{"formula": "Pd₃CdMgSi", "sg": "R3m", "case": "-1.6% uniaxial strain along [1-100]", "xc": "MACE-MPA-0 (machine-learned potential)", "frequency of the lowest Γ-point optical mode (negative values denote imaginary frequencies) [cm-1]": -37.91}
{"formula": "Hf₃Si₅C₈", "sg": "P3m1", "xc": "PBEsol", "frequency of the lowest Γ-point optical mode (negative values denote imaginary frequencies) [cm-1]": -25.55}
{"formula": "W4S3Se5", "sg": "P3m1", "case": "+2.4% biaxial strain in the (0001) plane, other dimensions held", "xc": "rVV10", "frequency of the lowest Γ-point optical mode (negative values denote imaginary frequencies) [cm-1]": 13.29}
{"formula": "BiTa₂K₃O₉", "sg": "P3̄m1", "xc": "HSE06", "frequency of the lowest Γ-point optical mode (negative values denote imaginary frequencies) [cm-1]": 136.8}